Calculated properties

Calculations on Sr2PuBr6 in C2/m, no. 12 with r2SCAN+rVV10 yield a unit cell volume (Z = 2) of 646.0 Å³. With GGA-PBE, we obtain for ordered Sn0.25Ge0.75S in Cmmm, no. 65 a unit cell volume of 338.9 Å³, a number of atoms in the cell of 16 and a volume per atom of 21.18 Å³. With r²SCAN, we obtain for Hf3VFe8 in R3m, no. 160 a unit cell volume (hexagonal axes, 36 atoms) of 506.5 Å³ and a volume per atom of 14.07 Å³. Calculations on Sc4Pd2Cu in R-3m, no. 166 with r²SCAN yield a unit cell volume (hexagonal axes, 21 atoms) of 409.7 Å³. With PBEsol+SOC, we obtain for Ca2PoTe in P4/mmm, no. 123 a unit cell volume (4 atoms) of 129.9 Å³. Calculations on CsMgNpSe2S in Cmcm, no. 63 with r²SCAN yield a unit cell volume (24 atoms) of 764.2 Å³. With r²SCAN, we obtain for Li2ZnO2 in C2, no. 5 a unit cell volume (10 atoms) of 98.00 Å³. Calculations on HfGeO4 in I41/a with GGA-PBE yield a unit cell volume (Z = 4) of 253.1 Å³. Calculations on Ti3CSb in Imma, no. 74 with r²SCAN yield a unit cell volume (20 atoms) of 302.8 Å³. With PET-OMAD-S (machine-learned potential), we obtain for W3Nb in Pm-3m, no. 221 a unit cell volume of 66.00 Å³ and a number of formula units Z of 1. With PET-OMat-S+D3(BJ) (machine-learned potential), we obtain for CdCl2-type cadmium bromide a unit cell volume (hexagonal axes) of 262.8 Å³ and a number of atoms in the cell of 9. Calculations on Sr3Ca3SnS8 in R-3m, no. 166 with r2SCAN+rVV10 yield a unit cell volume (hexagonal axes, Z = 3) of 1169 Å³. Calculations on CrB-type niobium monoboride with r2SCAN+rVV10 yield a unit cell volume (Z = 4) of 90.88 Å³ and a volume per atom of 11.36 Å³. With r²SCAN, we obtain for SrPmAgS3 in P21/m a unit cell volume of 297.5 Å³, a number of formula units Z of 2 and a volume per atom of 24.79 Å³. With PET-OMat-S (machine-learned potential), we obtain for Pb2Se2VO8Cl in P2_1, no. 4 a unit cell volume of 464.7 Å³ and a number of atoms in the cell of 28. With r²SCAN, we obtain for Ruddlesden-Popper SrHo2Al2O7 a unit cell volume of 263.3 Å³ and a number of formula units Z of 2.